Simulation summary

Q: What does r2SCAN-L give for SrNiCuSi (R3m)?
A: The unit cell volume (hexagonal axes) is 227.7 Å³, the number of atoms in the cell is 12 and the volume per atom is 18.98 Å³.

Q: What does HSE06 give for CaZn2TeO6 (R3)?
A: The unit cell volume (hexagonal axes) is 356.0 Å³ and the number of formula units Z is 3.